r2SCAN+rVV10 run on HfNI on HfS2 finished: interfacial binding energy (Eb) = 14.82 meV/Å^2, interlayer spacing = 3.561 Å, interface dipole Δ = -0.101 eV
r2SCAN+rVV10 run on 2D heterostructure Sb2Te2Se/InSe finished: interfacial binding energy (Eb) = 13.28 meV/Å^2, interlayer spacing = 3.563 Å, interface dipole Δ = -0.061 eV
r2SCAN+rVV10 run on In2Se3-tet on Bi2Se3 (remark: unreliable, as it has next to no gap) finished: interfacial binding energy (Eb) = 12.70 meV/Å^2, interlayer spacing = 3.384 Å
r2SCAN+rVV10 run on Bi2Se3 on CdI2 finished: interfacial binding energy (Eb) = 11.2 meV/Å^2, interlayer spacing = 3.60 Å, interface dipole Δ = 0.0959 eV
r2SCAN+rVV10 run on 2D heterostructure SnS/PdSe2 finished: interfacial binding energy (Eb) = 18.88 meV/Å^2, interlayer spacing = 3.139 Å, interface dipole Δ = -0.196 eV
r2SCAN+rVV10 run on SnS2 on GeI2 finished: interfacial binding energy (Eb) = 11.08 meV/Å^2, interlayer spacing = 3.568 Å, interface dipole Δ = 0.071 eV
r2SCAN+rVV10 run on 2D heterostructure Bi2Te2S/BiOBr finished: interfacial binding energy (Eb) = 12.1 meV/Å^2, interlayer spacing = 3.60 Å, interface dipole Δ = 0.0555 eV
r2SCAN+rVV10 run on 2D heterostructure MoTe2/PtSeTe finished: interfacial binding energy (Eb) = 15.65 meV/Å^2, interlayer spacing = 3.866 Å, interface dipole Δ = -0.062 eV